Calculated properties

Hg2CdSeS2 [Cmc21] by r²SCAN+rVV10 with the gap of HSE06, with independent particles → maximum principal index of refraction at λ = 1550 nm 3.05